First-principles data

formula  space group  case  theory  transition level ε(1−/0) measured from the VBM [eV]  transition level ε(1−/0) measured down from the CBM [eV]
VRuAs  F-43m, No. 216  Si_{As}  r2SCAN with HSE06 band edges  0.01  1.16